According to EAM (force field), a (110)-oriented surface of intermetallic Au4Ag5 (I4/mmm) (12.2 Å thick) has a surface energy σ of 1.22 J m-2.
According to r2SCAN, intermetallic CaMn3Al9 (C2/m) has a maximum ρλ over the transport axes of 29.4 ×10⁻¹⁶ Ω m².
At the r²SCAN+U level, cerium titanium oxide (CeTi2O5) (P-1) shows an average volume per atom of 13.6 Å3/atom.
At the r2SCAN level, TiV4NiGa2 (P-4m2) shows a maximum local magnetic moment of 1.01 μ_B, a saturation magnetic polarisation Js of 0.00 T, a magnitude of the spin polarisation of the Fermi-level density of states of 0.00 % and an energetic preference for ferromagnetism over the lowest-lying alternative ordering of -11 meV per magnetic atom.
At the r²SCAN+U level, Rb2Mn2(SO4)3 (P213) shows an E(VB) − E(VB−1) in the spin channel of the valence-band maximum of 0.00 eV.
According to r²SCAN+rVV10, BaSe(100) with a Pd4Se(001) overlayer has a minimum interfacial distance of 2.48 Å and an interface dipole of 1.57 eV.
According to r²SCAN+rVV10, BaCl2 (P-62m) (at 300 K) has a κ_lat (a axis) of 0.81 W/(m·K), a lattice thermal conductivity κl in the b direction of 0.81 W/(m·K) and a κL along c of 0.87 W/(m·K).
At the a dielectric-dependent hybrid + SOC level, the interface of BaHf0.75Ti0.25O3 with BaSnO3 grown on BaSn0.75Ge0.25O3(001) (remark: this method failed a lab check: barrier for electrons) shows a conduction band offset of BaSnO3 with respect to BaHf0.75Ti0.25O3 of -1.47 eV.